Calculated properties

When La2NpO6 in C2/m is calculated with DFT (r2SCAN), the energy above hull is 26 meV/atom, the cohesive energy is 6.76 eV/atom, the density is 7.82 g/cm³ and the formation energy with spin-orbit coupling is -3.531 eV/atom.
When CsLuS2 in R-3m, #166 is calculated with r2SCAN+rVV10, the energy above hull is 0.0 meV/atom, the cohesive energy is 5.00 eV/atom and the density is 5.66 g/cm³.
We ran r2SCAN+rVV10 on Cs4NpSc3Se8 in R-3m, #166 and found that its energy above hull is 18 meV/atom, its cohesive energy is 4.48 eV/atom, its density is 5.30 g/cm³ and its formation energy with spin-orbit coupling is -1.819 eV/atom.
We ran r2SCAN+rVV10 on MgHgZn2Se4 in I-42m and found that its energy above hull is 29 meV/atom, its cohesive energy is 2.91 eV/atom, its density is 5.62 g/cm³ and its formation energy with spin-orbit coupling is -0.819 eV/atom.
When Br8Na2Sr3 in C2/m, #12 is calculated with r2SCAN+rVV10, the energy above hull is 72 meV/atom, the cohesive energy is 3.69 eV/atom and the density is 3.46 g/cm³.
We ran DFT (r2SCAN) on Li5NbO5 in C2/c, #15 and found that its energy above hull is 32 meV/atom, its cohesive energy is 5.02 eV/atom and its density is 3.05 g/cm³.
When Br2SSc2Se in Pmm2, #25 is calculated with r2SCAN+rVV10, the energy above hull is 11 meV/atom, the cohesive energy is 4.89 eV/atom and the density is 3.85 g/cm³.
When CoSe3TlU in Cmcm, #63 is calculated with r2SCAN+rVV10, the energy above hull is 8 meV/atom, the cohesive energy is 4.52 eV/atom, the density is 7.91 g/cm³ and the formation energy with spin-orbit coupling is -0.914 eV/atom.
We ran DFT (r2SCAN) on Ba6Sr10Ca in P-31m and found that its energy above hull is 75 meV/atom, its cohesive energy is 1.84 eV/atom and its density is 2.85 g/cm³.
When B2MgO6Sr2 in R-3m, #166 is calculated with DFT (r2SCAN), the energy above hull is 14 meV/atom, the cohesive energy is 6.20 eV/atom and the density is 4.25 g/cm³.
We ran DFT (r2SCAN) on AgCl8Li2Tc in C2/m, #12 and found that its energy above hull is 41 meV/atom, its cohesive energy is 3.11 eV/atom and its density is 2.95 g/cm³.
When AgGaGeSe4 in I-4, #82 is calculated with r2SCAN+rVV10, the energy above hull is 8 meV/atom, the cohesive energy is 3.44 eV/atom and the density is 5.29 g/cm³. As measured, AgGaGeSe4 (tetragonal, I-42d) has a density of 5.389 g/cm³ (calculated from X-ray cell).